First-principles data

DFT-r2SCAN run on MgNiInRhO₆ in R3, rhombohedral finished: density = 6.30 g/cm³, cohesive energy = 4.65 eV/atom
r²SCAN+rVV10 run on Ho₂CrO₂S₄ in Immm, orthorhombic finished: density = 5.22 g/cm³, energy above competing phases = 273 meV/atom
DFT-r2SCAN run on Ca2SiO4 in Fd-3m finished: density = 3.38 g/cm³, energy above competing phases = 231 meV/atom, cohesive energy = 5.98 eV/atom; vs expt.: Ca2SiO4 (β (larnite), P21/c): density 3.31 g/cm³ (X-ray density)
r²SCAN+rVV10 run on PbBi₂Se₄ in R3̄m, rhombohedral finished: density = 7.70 g/cm³, energy above competing phases = 1 meV/atom, cohesive energy = 3.22 eV/atom